Task: estimate the DFT-PBEsol result for AlAs$_2$B$_2$P (space group Imm2) (-2% uniaxial strain along [010]).
Answer: distance from aluminum to the furthest atom in its first coordination sphere 2.424 angstrom and average strain perpendicular to the loading direction 0.409 %